According to r²SCAN, with a core hole, TiP-type ZrAs has a mean Zr 3d5/2 BE (with core hole) of 179.75 eV and a site-to-site spread in Zr 3d5/2 binding energy (max − min) of 0.00 eV.